When the niobium zinc carbide Nb4ZnC3 (P63/mmc) is calculated with r2SCAN, the interband ε_2 averaged over 800–2500 nm is 37.
We ran r2SCAN on Mn3Al4 (Immm) and found that its average volume per atom is 14.4 Å³ per atom.
We ran r2SCAN on DyPtSn (P-62m) and found that its Sn 5p orbital occupancy per atom is 2.9 and its E_F-referenced center of mass of the occupied Sn 5p partial DOS is -3.31 eV.
When the Nb-Ni compound NbNi (Pmma) is calculated with HSE06, the average volume per atom is 13.9 Å³ per atom.
When the (110) surface of Nb-Ga compound Nb5Ga (Cmmm) (top layer a half-occupied layer of Ga, then Nb) is calculated with r2SCAN, the work function Φ is 4.20 eV.
We ran r2SCAN+rVV10 on CrGeTe4 (Imma) and found that its Cr spin moment magnitude (with SOC) is 2.89 μB, its Te spin moment magnitude (with SOC) is 0.13 μB and its net spin moment μ_S from a spin-orbit calculation is 2.31 μB per formula unit.
We ran r2SCAN on the Sc-Pt-Pd compound ScPtPd2 (P4/mmm) (at p = 15 GPa) and found that its average volume per atom is 14.6 Å³ per atom.
When Co3PtNi2 (P2/m) (+0.75% uniaxial strain along [010]) is calculated with HSE06, the magnetic moment is 1.36 μB per atom.
When CdI2-type PtO2 is calculated with r2SCAN + spin-orbit coupling, the electrical conductivity per relaxation time σ/τ of the undoped material at 900 K is 0.00086 ×10¹⁸ per Ω m s.
We ran r2SCAN on Mg6IrAu5 (Cmmm) and found that its G-modulus is 27.7 GPa, its elastic modulus (E) is 76.2 GPa, its Poisson's ratio is 0.37, its crystal density is 10.8 g/cm³, its bulk modulus −V(∂P/∂V) is 100 GPa and its A^U is 9.9.
When La2Rh3PtIn2 (P3m1) is calculated with r2SCAN, the free-carrier plasma energy without interband screening is 3.63 eV, the unscreened plasma energy (minimum over polarisation directions) is 2.73 eV, the lowest plasmon frequency is 11.59 eV, the Q_LSP (−ε′/ε″) at 633 nm is 0.05, the percentage of solar radiation absorbed by an opaque slab is 41 % and the visible light transmission (VLT) through a 10 nm film is 25 %.
When CsPbPO4 (Pnma) is calculated with r2SCAN, the ratio of bulk to shear moduli (K/G) is 2.23, the compressional wave velocity is 2.82 km s⁻¹, the S-wave velocity V_S is 1.49 km s⁻¹, the mean sound speed is 1.67 km s⁻¹, the T_D is 188 K and the κ_ph,min is 0.46 W m⁻¹ K⁻¹.
When a random substitutional alloy of NbxZr1−xC (x = 0.5) (Fm-3m) is calculated with r2SCAN, the mean nearest-neighbour Nb–C distance is 2.28 Å and the mean nearest-neighbour Zr–C distance is 2.32 Å.
We ran r2SCAN+rVV10 shifted to the HSE06 gap on the rubidium protactinium selenide Rb3PaSe4 (Cmmm) and found that its refractive index in the long-wavelength limit is 2.16, its high-frequency dielectric constant ε_∞ is 4.66, its real part of the complex refractive index at 589 nm is 2.33, its double refraction at long wavelengths is 0.216, its optical birefringence at 589 nm is 0.291 and its E_onset (direct absorption, α = 1/μm) is 2.55 eV.
We ran r2SCAN on the holmium copper antimonide HoCuSb2 (P4/nmm) and found that its interband ε_2 at 0.5 eV is 21, its interband ε_2 at 0.75 eV is 19, its interband ε_2 at 1 eV is 17, its interband ε_2 at 1.25 eV is 15, its interband ε_2 at 1.5 eV is 16 and its interband ε_2 at 2 eV is 16.
We ran r2SCAN on Zr2As2TeSe (Imm2) and found that its elastic stiffness C44 is 55.6 GPa, its elastic stiffness C55 is 84.7 GPa and its elastic stiffness C66 is 50.7 GPa.
We ran HSE06+D3(BJ) on TiPtS2Se2 (P3m1) (-1% uniaxial strain parallel to [1-100]) and found that its calculated smallest direct gap is 0.493 eV, its strain energy is 0.836 meV atom⁻¹ and its uniaxial stress (tension positive) is -1.397 GPa.
We ran HSE06 on the francium rubidium aluminum chloride Fr2RbAlCl6 (Fm-3m) and found that its calculated direct gap E_g^dir is 6.06 eV, its calculated electronic band gap E_g with SOC included is 6.03 eV and its calculated direct band gap with SOC is 6.03 eV.
When the cesium platinum carbide Cs2PtC2 (P-3m1) is calculated with r2SCAN + spin-orbit coupling (remark: The undoped crystal's own electrons and holes change the coefficient by 10 μV/K or more up to 10¹⁸ per cm³ at 900 K, and the second set's often at heavier doping and lower temperature too. Those values hang on the gap, and on giving electrons and holes the same relaxation time. r2SCAN usually makes a gap too narrow. HSE06 gives these bands a gap of 1.53 eV), the Seebeck coefficient at zero doping and 600 K with 1/τ(E) ∝ DOS(E) is -677 μV K⁻¹ and the Seebeck coefficient at zero doping and 900 K with 1/τ(E) ∝ DOS(E) is -367 μV K⁻¹.
We ran r2SCAN on the Mn-Fe-Al compound Mn2Fe3Al3 (Immm) and found that its maximum spin moment within an atomic sphere is 3.37 μB.
When the copper gallium germanide Cu4GaGe (Cmcm) is calculated with r2SCAN, the calculated VBM–CBM gap is 0.00 eV.
When the cesium copper titanium sulfide CsCu3TiS4 (P21/m) is calculated with r2SCAN, the m_e*[100] is 2.4 m_0, the electron effective mass m_e* along the b direction is 3.8 m_0 and the effective mass of electrons along the ab-plane normal is 21 m_0.
When the Ba-Cu-Al compound BaCuAl6 (P4/mmm) is calculated with r2SCAN, the abs. cross section per particle volume (small sphere in water, 400–700 nm) is 9.2 μm²/μm³ and the abs. cross section per particle volume (small sphere in water, 700–1350 nm) is 5.4 μm²/μm³.
We ran r2SCAN on Ti5Sb3S (P63/mcm) and found that its average Bader volume of Ti is 11.6 Å3, its average Bader volume of Sb is 28.1 Å3 and its average Bader volume of S is 18.3 Å3.